DFT results

Calculations on Co7 Cr1 Ta4 (space group C2) (intermediate pair) with PBEsol yield a near-Fermi-level density of states (DOS, window half-width ≈ 0.4 eV) of 1.315 states/eV per atom and an energy of the pair relative to the two isolated defects of -0.029 eV.